Crystal, Symmetry, Theory, Real part of the dielectric constant at a wavelength of 633 nm, ε″(633 nm)
ZrTaC, "P3m1, No. 156", r²SCAN, 6.5, 18
Zr6Co2Ru, "Immm, No. 71", r²SCAN, 3.0, 30
ZrNbB4, "Immm, No. 71", r²SCAN, -5.7, 15
MoPt2Cu, P4/mmm, r²SCAN, -0.11, 28
Ti3VC2As2, "P3m1, No. 156", r²SCAN, 0.47, 18
LaAu2Sn, P63/mmc, r²SCAN, -0.53, 14
Sc2Ru5AlSi2, "P4/mbm, No. 127", r²SCAN, 11, 14
MgCo2B2, "Fddd, No. 70", r²SCAN, -1.1, 16